Task: estimate the DFT-PBEsol result for TaNbC$_2$ (P$\bar{6}$m2).
Answer: unit cell volume 51.58 Å³, number of formula units Z 1 and volume per atom 12.90 Å³

Task: estimate the DFT-HSE06 result for Li$_3$Tl$_2$Br$_5$ (C2/m).
Answer: unit cell volume (Z = 2) 569.8 Å³

Q: What does DFT-HSE06 give for Ba$_2$SnPbO$_6$ (C2/m)?
A: The unit cell volume is 295.1 Å³ and the number of atoms in the cell is 20.

Task: estimate the vdW-DF2 result for Mg$_5$CdS$_3$Se$_3$ (Pmm2).
Answer: unit cell volume (Z = 1) 252.7 Å³

Q: What does DFT-r2SCAN give for CaSc$_8$SiS$_{10}$ (P$\bar{1}$)?
A: The conventional cell volume (Z = 1) is 405.0 Å³.

Q: What does r2SCAN+rVV10 give for scandium sesquitelluride (R$\bar{3}$m)?
A: The conventional cell volume (hexagonal axes) is 449.4 Å³ and the number of formula units Z is 3.

Q: What does HSE06+D3 give for 1T-platinum disulphide?
A: The cell volume (Z = 1) is 55.39 Å³ and the volume per atom is 18.46 Å³.

Task: estimate the rSCAN result for Fe$_2$Co$_{21}$B$_6$ (Fm$\bar{3}$m).
Answer: unit cell volume 1114 Å³ and number of atoms in the cell 116

Task: estimate the PET-OMAD-S (machine-learned potential) result for Cu2ZnSnSe2Te2 (Fmm2).
Answer: volume of the conventional unit cell 809.2 Å³ and number of atoms in the cell 32

Q: What does PET-OMat-S (machine-learned potential) give for LiNbO3-type zinc metatitanate (R3c)?
A: The conventional cell volume (hexagonal axes) is 319.5 Å³ and the number of formula units Z is 6.

Q: What does DFT-r2SCAN give for PbYCuSe$_3$ (Cmcm)?
A: The unit cell volume is 583.0 Å³ and the number of formula units Z is 4.

Q: What does DFT (LDA) give for CaCdHg$_6$S$_8$ (P$\bar{4}$2m)?
A: The cell volume V (Z = 1) is 404.4 Å³ and the volume per atom is 25.27 Å³.

Task: estimate the SCAN+rVV10 result for InSbSe (Pm).
Answer: volume of the unit cell 199.5 Å³ and number of atoms in the cell 6

Q: What does DFT-PBEsol give for zinc-blende InP (F-43m)?
A: The cell volume (Z = 4) is 203.0 Å³ and the volume per atom is 25.38 Å³.

Q: What does DFT-PBE give for TiGeSi (F222)?
A: The volume of the conventional unit cell (Z = 8) is 363.5 Å³.

Q: What does DFT-r2SCAN give for Pb$_2$NiPaS$_5$ (Cmc2$_1$)?
A: The unit cell volume (Z = 4) is 854.6 Å³.